DFT results

Formula	Symmetry	Method	Result
CrW4Ta	P4/mmm	r²SCAN	imaginary dielectric function ε_2 (interband only) at 3 eV 20; imaginary dielectric function ε_2 (interband only) at 5 eV 22
BiCa2O4	Pbam	r²SCAN	imaginary dielectric function ε_2 (interband only) at 0.5 eV 0.01; imaginary dielectric function ε_2 (interband only) at 0.75 eV 0.00; imaginary dielectric function ε_2 (interband only) at 1 eV 0.00; imaginary dielectric function ε_2 (interband only) at 1.25 eV 0.00; imaginary dielectric function ε_2 (interband only) at 1.5 eV 0.00; imaginary dielectric function ε_2 (interband only) at 2 eV 0.00